formula, space group, case, functional, remark, result
Hf5Ru3, P4/mmm, "Pd_Ru defect (site 1 of 2), 1 out of 12", DFT (r2SCAN), -, N(E) within ~0.4 eV of E_F 0.668 states/eV per atom
Ta2BSe2, -, "S substituting for Se in a sheet, 1 in 14", hybrid DFT (HSE06), -, N(E) within ~0.4 eV of E_F 0.262 states/eV per atom
C18H8N4Te2, C2/m, -2% biaxial strain in the (001) plane, r2SCAN+D3(BJ), -, N(E) within ~0.4 eV of E_F 0.135 states/eV per atom; E(ε) − E(0) 1.252 meV atom⁻¹; half-trace of the in-plane stress tensor (compression negative) -1.005 GPa
LaAuCuGaSn, Pma2, "SL with (m, n) = (2, 2)", DFT (r2SCAN), doubtful, N(E) within ~0.4 eV of E_F 0.396 states/eV per atom
Hf7AlC2N2, Pmm2, -, LAK, -, N(E) within ~0.4 eV of E_F 0.424 states/eV per atom
PdCuZn2, Fm-3m, "neutral Zn-on-Cu antisite, 32-atom cell", MS1, -, N(E) within ~0.4 eV of E_F 0.292 states/eV per atom
Pd4Au, Immm, -, vdW-DF-cx, -, N(E) within ~0.4 eV of E_F 1.562 states/eV per atom
Ca5InSi2, Fmmm, "neutral In vacancy, 32-atom cell", DFT (r2SCAN), -, N(E) within ~0.4 eV of E_F 0.507 states/eV per atom
Nb4SSe6Te, Cm, -, rev-vdW-DF2, -, N(E) within ~0.4 eV of E_F 0.751 states/eV per atom
MgHfZrIn, Pmma, "SL with (m, n) = (1, 1)", r2SCAN+SOC, -, N(E) within ~0.4 eV of E_F 0.780 states/eV per atom
Pd3Cu, Pm-3m, -, DFT (r2SCAN), -, N(E) within ~0.4 eV of E_F 0.912 states/eV per atom
CuSn2O3, P4mm, on the lattice of CdSn2O3, rev-vdW-DF2, -, N(E) within ~0.4 eV of E_F 0.378 states/eV per atom